Computed values

PET-MAD, harmonic, on a structure that the potential relaxed and DFT didn't gives orthorhombic YMo2N5 (No. 59) a first phononic band gap edge ratio from a machine-learned interatomic potential (upper/lower, 1 when there is no gap) of 1.02, a ZPE (MLIP) of 74.2 meV per atom and a vibrational entropy at 298 K by a learned potential of 148.0 J/(mol K).
r2SCAN predicts that rhombohedral La3Rh2Ir7 (No. 166) has a convex hull distance ΔE_hull of 0.0 meV per atom, an atomisation energy per atom of 6.65 eV/atom, a total DOS at the Fermi energy of 0.87 per eV per atom, a bare electronic specific heat coefficient γ of 24.5 mJ/(mol K²), a theoretical density of 14.82 g/cc and a formation energy per atom including spin-orbit coupling of -0.613 eV/atom.